formula & symmetry & case & functional & result \\
\hline
ErPd2In & Fm-3m & - & r²SCAN & elastic shear modulus 38.6 GPa; tensile modulus 105 GPa; Poisson coefficient 0.35; density ρ 10.9 g/cc; bulk modulus −V(∂P/∂V) 120 GPa; elastic anisotropy index Aᵁ 0.45 \\
Si5Ge3Sn2 & Imm2 & neutral silicon on the germanium site (site 3 of 3), 30-atom cell & rMS-RPBEl & calculated largest energy gap near the Fermi level 0.251 eV; calculated E_LUMO − E_HOMO 0.251 eV \\
Sc4ZnAl3 & R-3m & - & r²SCAN & resistivity ρ_a at room temperature 18 micro-ohm cm; c-axis resistivity at room temperature 19 micro-ohm cm \\
CoNi2Ga3 & P4/mmm & - & r²SCAN & formation energy -0.30 eV per atom \\
YbBe8As2P4 & Immm & (107) surface & r²SCAN & γ_surf 0.53 J m⁻² \\
Mn2Co2IrPdAl2 & P-4m2 & - & r²SCAN & 11 component of the elastic stiffness tensor in Voigt notation 333 GPa; 12 component of the elastic stiffness tensor in Voigt notation 66.6 GPa; 13 component of the elastic stiffness tensor in Voigt notation 141 GPa; 33 component of the elastic stiffness tensor in Voigt notation 260 GPa; 44 component of the elastic stiffness tensor in Voigt notation 130 GPa; 66 component of the elastic stiffness tensor in Voigt notation 53.6 GPa \\
Pb3Sn2Se2Te3 & C2/m & - & LDA & cell volume per atom 29.4 Å³ per atom \\
Hf3Mo & R-3m & - & G0W0@r2SCAN & inelastic lifetime τ of 2 eV electrons in the G0W0 approximation 3.9 fs; electron IMFP at 2 eV (G0W0) 1.9 nm; electron IMFP at 5 eV (G0W0) 0.6 nm; quasihole lifetime at 2 eV from one-shot GW 2.4 fs; inelastic scattering length of holes at 2 eV in the G0W0 approximation 1.1 nm \\